DFT results

r2SCAN gives InMgHo (P-62m) a permittivity at 633 nm (ε1) of -5.0 and a permittivity at 633 nm (ε2) of 26. r2SCAN gives BiRhP (P21/c) an interband ε2 (0.5 eV) of 23, an interband ε2 (0.75 eV) of 20, an interband ε2 (1 eV) of 20, an interband ε2 (1.25 eV) of 23, an interband ε2 (1.5 eV) of 23 and an interband ε2 (2 eV) of 23. Boltzmann equation in r2SCAN gives HgAgSI (P212121) a mean width of the phonons, as a share of their frequency, at 300 K by the Boltzmann equation in r2SCAN of 9.97 %. r2SCAN gives ordered Hf0.75Ti0.25V2 (Cm) a states at Fermi level with spin-orbit coupling of 1.45 per eV per atom and a cohesive energy with spin-orbit coupling of 4.93 eV/atom. r2SCAN predicts that the (001) surface of Sr2InOsO6 (P21/c) (ending in 2 O over InOs, from the bulk band edges) has a surface electron affinity of 3.43 eV. r2SCAN+rVV10 gives an orthorhombic Ni2Si (001)/monoclinic HfS3 (001) junction a shortest distance across of 2.20 Å and an interface dipole of 0.10 eV. rigid-ion Morse (force field) gives Li2O (Fm-3m) (+4.5% shear strain between [001] and [110]) an energy relative to the unstrained cell of 3.501 meV/atom and a shear stress of 3.020 GPa. LDA gives InNbP2O8 (C2/m) (at 6 GPa) a calculated band gap of 1.25 eV. r2SCAN gives RuCo8S8 (Fm-3m) a bulk over shear modulus of 1.54, a longitudinal sound speed of 6.33 km/s, a transverse sound speed of 3.73 km/s, a mean sound speed of 4.14 km/s, a Debye temperature of 512 K and a minimum lattice thermal conductivity of 1.3 W/(m K). r2SCAN gives In3Zn3Ag2 (R32) (in the Ag2Zn3Al3 lattice) a mean distance to the nearest neighbour of 2.563 Å and a mean distance from the In site to its 14 nearest neighbours of 2.925 Å. r2SCAN+SOC gives Li3Tl3ZnBr8 (R-3m) a valence spin splitting of 0.00 meV, a valence spin splitting coefficient α of 0.00 eV Å, a conduction spin splitting of 0.00 meV and a conduction spin splitting coefficient α of 0.00 eV Å. PET-OMat-S (machine-learned potential) predicts that Co6ZrGe4Si2 (P-6m2) (+3% equibiaxial strain in (0001), other strain components zero) has an energy relative to the unstrained cell of 25.92 meV/atom and a mean in-plane stress, positive in tension of 9.927 GPa.